First-principles data

Calculations on RhY2La (space group #62) with r2SCAN meta-GGA yield a unit cell volume (Z = 4) of 460.8 Å³. Calculations on SnAu2Y2 (space group #136) with r2SCAN meta-GGA yield a unit cell volume of 467.0 Å³, a number of formula units Z of 4 and a volume per atom of 23.35 Å³. With r2SCAN meta-GGA, we obtain for Al3NSb2 (space group #156) a unit cell volume (Z = 1) of 135.0 Å³. Calculations on MnHf3O (space group #221) with HSE06 hybrid DFT yield a unit cell volume (5 atoms) of 85.72 Å³. With DFT (PBEsol), we obtain for NiIrMo2 (space group #65) a unit cell volume of 110.1 Å³ and a number of atoms in the cell of 8. With rSCAN, we obtain for CsCl-type ZnY a unit cell volume (2 atoms) of 45.14 Å³. With DFT (PBEsol), we obtain for Sr3PCl3 (space group Pm-3m) a unit cell volume (7 atoms) of 210.8 Å³. With HSE06 hybrid DFT, we obtain for Mg2GeO4 (space group I-42d) a unit cell volume (Z = 4) of 339.3 Å³. Calculations on W2NiSe4Cl2 (space group #164) with r²SCAN+rVV10 yield a unit cell volume (9 atoms) of 182.6 Å³ and a volume per atom of 20.29 Å³. With HSEsol, we obtain for Al27Cu9As17NSe18 (space group #25) a unit cell volume (Z = 1) of 1542 Å³. With optB88-vdW, we obtain for Mg4IrAgGe2 (space group P-6m2) a unit cell volume of 147.7 Å³, a number of atoms in the cell of 8 and a volume per atom of 18.46 Å³. Calculations on Al4Cu2NiAg (space group #47) with PET-OMat-S (machine-learned potential) yield a unit cell volume (8 atoms) of 110.1 Å³ and a volume per atom of 13.76 Å³. With HSEsol, we obtain for FrKAu2Cl6 (space group I-4m2) a unit cell volume of 590.4 Å³ and a number of atoms in the cell of 20. With PBE+U, we obtain for GdIr4Sn12 (space group Im-3) a unit cell volume of 853.1 Å³ and a number of formula units Z of 2. With MACE-MPA-0 (machine-learned potential), we obtain for Nb2LaBaO6 (space group #123) a unit cell volume (Z = 1) of 138.9 Å³. With r2SCAN meta-GGA, we obtain for Rb2MgCrH6 (space group P-3m1) a unit cell volume (Z = 1) of 159.5 Å³. Calculations on Tl2Zr3HfC2 (space group #156) with r2SCAN meta-GGA yield a unit cell volume of 146.9 Å³ and a number of formula units Z of 1. Calculations on BiTiSiO5 (space group P21/c) with r²SCAN+U+rVV10 yield a unit cell volume of 414.1 Å³ and a number of atoms in the cell of 32. With HSE06 hybrid DFT, we obtain for AuLi2As (space group #194) a unit cell volume (8 atoms) of 134.6 Å³ and a volume per atom of 16.82 Å³. With r²SCAN+D3(BJ), we obtain for Se (selenium) (space group #12) a unit cell volume of 134.5 Å³ and a number of atoms in the cell of 6. With r²SCAN+rVV10, we obtain for RbNbOBr4 (space group C2) a unit cell volume of 393.0 Å³, a number of atoms in the cell of 14 and a volume per atom of 28.07 Å³. With r2SCAN meta-GGA, we obtain for Au7Ta6C4 (space group #160) a unit cell volume (hexagonal axes, 51 atoms) of 755.8 Å³ and a volume per atom of 14.82 Å³. With DFT (PBEsol), we obtain for CsRb3Br8 (space group Cm) a unit cell volume (24 atoms) of 984.5 Å³. Calculations on ordered SnSi1.5Ge1.5C (space group #160) with SevenNet-l3i5 (machine-learned potential) (remark: doubtful: it relaxed to a cell whose proportions differ from the given one's by over 8%) yield a unit cell volume (hexagonal axes) of 563.5 Å³, a number of atoms in the cell of 30 and a volume per atom of 18.78 Å³. Calculations on CuAuSe (space group Cmme) with r²SCAN+rVV10 yield a unit cell volume of 234.2 Å³ and a number of formula units Z of 4. With r2SCAN meta-GGA, we obtain for ScTcSi (space group P-62m) a unit cell volume of 142.2 Å³ and a number of atoms in the cell of 9. With vdW-DF-cx, we obtain for GeSe (germanium selenide) (space group #194) a unit cell volume (Z = 2) of 93.46 Å³ and a volume per atom of 23.37 Å³. Calculations on Sn2CGe (space group P3m1) with AM05 yield a unit cell volume of 89.50 Å³ and a number of atoms in the cell of 4. With PBEsol+D3(BJ), we obtain for HgBaO2 (space group #166) a unit cell volume (hexagonal axes, Z = 3) of 269.4 Å³. With r2SCAN meta-GGA, we obtain for Bi2SnNa3 (space group #63) a unit cell volume of 660.0 Å³, a number of formula units Z of 4 and a volume per atom of 27.50 Å³. With DFT (PBE), we obtain for HfCu3LiSe4 (space group #215) a unit cell volume (9 atoms) of 199.8 Å³ and a volume per atom of 22.20 Å³. With MACE-MPA-0 (machine-learned potential), we obtain for In9Co2K (space group #191) a unit cell volume of 295.2 Å³, a number of atoms in the cell of 12 and a volume per atom of 24.60 Å³.